Computed values

compound & space group & system & measured & functional & remark & theoretical VBM–CBM gap [eV] \\
\hline
ZrSHBr & Cm & - & - & DD-r²SCANH & - & 3.26 \\
Bi$_2$LaCs$_3$S$_6$ & C2/m & - & - & r²SCAN+rVV10 & - & 2.50 \\
skutterudite rhodium triphosphide & - & - & - & DFT (r2SCAN) & - & 0.00 \\
Sn$_2$Ti$_2$Sc$_2$O & I4/mmm & - & - & HISS & - & 0.00 \\
Ruddlesden-Popper ZrBa$_2$O$_4$ & - & - & - & hybrid DFT (HSE06) & - & 4.61 \\
InZn$_2$LiTe$_4$ & Cmcm & - & - & DFT (r2SCAN) & - & 1.69 \\
IrAuSe$_4$ & P2/m & - & - & hybrid DFT (HSE06) & - & 0.66 \\
Ba2YbSbO6 & Fm-3m & - & - & DFT (r2SCAN) & - & 0.78 \\
HfBa$_2$S$_4$ & I4/mmm & - & - & HISS+SOC & - & 2.04 \\
zinc-blende cadmium(II) sulfide & - & - & band gap = 2.42 eV (sphalerite, 298 K) & HSE06+D3 & - & 2.19 \\
CdPb$_2$S$_2$Se & Cm & +3% biaxial strain in the (001) plane, other dimensions held & - & DFT (PBEsol) & - & 0.64 \\
NaTlB$_2$H$_8$ & R-3m & - & - & DFT (r2SCAN) & - & 4.40 \\
Y$_3$Si$_3$O$_{10}$F & P2$_1$/c & - & - & DFT (r2SCAN) & - & 5.94 \\
rhombohedral perovskite potassium niobium oxide & - & +1.5% uniaxial strain along [1-100], other dimensions held & - & DFT (PBEsol) & - & 2.19 \\
PrNbO4 & C2/c & - & - & DFT (r2SCAN) & 4f levels left out & 4.29 \\
CdPbPAs & R3m & - & - & DFT-LDA & - & 0.00 \\